Simulation summary

According to r2SCAN+U, MgFeRhO4 [P4122] has a root-mean-square displacement of Mg along one axis at 298 K of 0.073 Å, a root-mean-square displacement of Fe along one axis at 298 K of 0.071 Å, a root-mean-square displacement of Rh along one axis at 298 K of 0.056 Å and a root-mean-square displacement of O along one axis at 298 K of 0.072 Å.